DFT (r2SCAN) run on V3Mn3Sn2 (space group P-6m2) (remark: doubtful; another spin order may be lower) finished: net moment = 5.67 μB/formula unit
HSEsol run on Cs7RbHg4Ge4Te16 (space group #22) finished: net moment = 0.00 μB/formula unit